First-principles data

Crystal; Symmetry; Case; Functional; Remark; Result
rhombohedral ZrS2; #166; -; r²SCAN + spin-orbit coupling; The undoped crystal's own electrons and holes change the coefficient by 10 μV/K or more up to 10¹⁸ per cm³ at 900 K, and the second set's often at heavier doping and lower temperature too. Those values hang on the gap, and on giving electrons and holes the same relaxation time. r2SCAN usually makes a gap too narrow. HSE06 gives these bands a gap of 1.62 eV; "undoped Seebeck coefficient with scattering by density of states (600 K) -163 μV/K; undoped Seebeck coefficient with scattering by density of states (900 K) -59 μV/K"
(011) triclinic Na4SnO4 surface; #2; -; r²SCAN; -; surface energy 0.52 J/m2
monoclinic AgCuIn2Te2Se2; #5; CB electrons; HSE06 + spin-orbit coupling; -; "Seebeck coefficient at 900 K (doping 1e+18 per cm³) -318 μV/K; Seebeck coefficient at 900 K (doping 1e+19 per cm³) -163 μV/K; Seebeck coefficient at 900 K (doping 1e+20 per cm³) -74 μV/K"
orthorhombic CaSc4S6; #63; -; r²SCAN; -; "field gradient Vzz (Ca) 3.09 ×10²¹ V/m²; field gradient's asymmetry (Ca) 0.35; quadrupole coupling size (Ca) 3.05 MHz; highest NQR line (Ca) 0.645 MHz"
Ta8Ru3Cu5; P4mm; -; OFR2; -; density of states within about 0.4 eV of the Fermi level 0.546 states/eV per atom
NiAgCu2; P2/m; +1% biaxial strain in the (100) plane; HSE06; -; calculated band gap 0.00 eV
tetragonal Pd3PtAu2; #123; -; r²SCAN; -; "mean Bader basin volume (Pd) 14.7 Å³; mean Bader basin volume (Pt) 16.4 Å³; mean Bader basin volume (Au) 17.1 Å³"
monoclinic LiSbSiO5; #15; -; r²SCAN; -; "field gradient Vzz (Li) -0.182 ×10²¹ V/m²; field gradient's asymmetry (Li) 0.73; quadrupole coupling size (Li) 0.176 MHz; highest NQR line (Li) 0.096 MHz; field gradient Vzz (Sb) -6.52 ×10²¹ V/m²; field gradient's asymmetry (Sb) 0.80"
triclinic Ni7Pt2Cu; #2; -; r²SCAN; metallic, and in good metals electrons carry most of the heat; "bulk over shear modulus 2.27; longitudinal sound speed 5.12 km/s; transverse sound speed 2.70 km/s; mean sound speed 3.01 km/s; Debye temperature 394 K; minimum lattice thermal conductivity 1.1 W/(m K)"
triclinic Pb2WF8; #2; -; r²SCAN+U+rVV10; -; "field gradient Vzz (Pb) -21.2 ×10²¹ V/m²; field gradient's asymmetry (Pb) 0.73; field gradient Vzz (W) -20.8 ×10²¹ V/m²; field gradient's asymmetry (W) 0.30"
rhombohedral ordered SrTe0.5Se0.5; #166; -; HSE06; -; "calculated least direct gap 3.21 eV; calculated band gap with spin-orbit coupling 2.25 eV; calculated least direct gap with spin-orbit coupling 3.07 eV"
hexagonal Zr5Sb3Se; #193; substitutional phosphorus on the selenium site, 1 out of 4; r²SCAN; -; substitution energy -0.49 eV